Fe$_3$MnO$_5$ (Cmcm, No. 63), at 600 K / r2SCAN+U / median free path (heat carriers) 5.4 nm / median speed (heat carriers) 3.3 km/s / median lifetime (heat carriers) 1.5 ps
AgFeNi (I4mm, No. 107), on the lattice of FeRhNi / GGA-PBEsol / lowest optical phonon at the zone centre (negative if imaginary) 154.4 cm⁻¹